{"compound": "SrLaCoFeO6", "space_group": "Cm", "method": "HSE06 hybrid DFT", "calculated VBM–CBM gap [eV]": 0.88}